formula	space group	method	remark	result
CuPtRuSi	F-43m	r2SCAN	-	volume of the conventional unit cell 205.1 Å³; number of atoms in the cell 16
HfZrAs	Pnnm	r2SCAN	-	volume of the conventional unit cell (36 atoms) 718.6 Å³
N6ScTi5	C2/m	r2SCAN	-	volume of the conventional unit cell (24 atoms) 235.1 Å³
HfPtS4	P2/m	CHGNet 0.3.0+D3(BJ) (machine-learned potential)	doubtful: it relaxed to a cell whose proportions differ from the given one's by over 8%	volume of the conventional unit cell 114.2 Å³; number of formula units Z 1
C3Hf2N11Si8SmYb	P1	r2SCAN	-	volume of the conventional unit cell (Z = 1) 294.1 Å³; volume per atom 11.31 Å³
Ca2Cu9Sr	R-3m	r2SCAN	-	volume of the conventional unit cell (hexagonal axes) 587.5 Å³; number of formula units Z 3
FLaTe	P63mc	PET-MAD-S 1.6 (machine-learned potential)	-	volume of the conventional unit cell (Z = 2) 169.2 Å³
CaFe2O4-type In2O4Sr	-	r2SCAN	-	volume of the conventional unit cell (Z = 4) 372.1 Å³; volume per atom 13.29 Å³
Rb2LiTcO4	I-4	MACE-MPA-0 (machine-learned potential)	-	volume of the conventional unit cell 284.7 Å³; number of formula units Z 2
ordered SnSe0.5Te0.5	R-3m	PBEsol	-	volume of the conventional unit cell (hexagonal axes, 12 atoms) 343.4 Å³
CuHfPtSc	F-43m	r2SCAN	-	volume of the conventional unit cell (16 atoms) 279.0 Å³
C2Hf3N2V	P4mm	MACE-MPA-0 (machine-learned potential)	-	volume of the conventional unit cell (Z = 1) 91.96 Å³
As2Ca2Hg	Cmc21	r2SCAN+rVV10	-	volume of the conventional unit cell (Z = 4) 497.6 Å³; volume per atom 24.88 Å³
InSn3Y4	Pmm2	r2SCAN	-	volume of the conventional unit cell (8 atoms) 221.7 Å³
CrNb2Si6	C222	PBE	-	volume of the conventional unit cell (Z = 2) 249.7 Å³
Cu2SnTe3	Imm2	HSE12s	-	volume of the conventional unit cell (Z = 2) 350.4 Å³
PbTe3Zr	R3m	rev-vdW-DF2	-	volume of the conventional unit cell (hexagonal axes) 483.6 Å³; number of atoms in the cell 15; volume per atom 32.24 Å³
CoFe3Mn2O8	Cm	r2SCAN	-	volume of the conventional unit cell (Z = 2) 296.8 Å³; volume per atom 10.60 Å³
ordered NaTa0.5Nb0.5O3	Fm-3m	r2SCAN	-	volume of the conventional unit cell (40 atoms) 492.2 Å³
OZr2	Pnnm	PBEsol	-	volume of the conventional unit cell (Z = 2) 92.60 Å³; volume per atom 15.43 Å³
AgAlAu4Zn2	R-3m	r2SCAN	-	volume of the conventional unit cell (hexagonal axes, Z = 3) 390.0 Å³; volume per atom 16.25 Å³
CHf2N2Ti	P-3m1	PBEsol	-	volume of the conventional unit cell (6 atoms) 65.93 Å³
CoCr2Ge	F-43m	PBEsol	doubtful	volume of the conventional unit cell (16 atoms) 185.8 Å³
FeB-type YNi	Pnma	PBE	-	volume of the conventional unit cell 160.8 Å³; number of atoms in the cell 8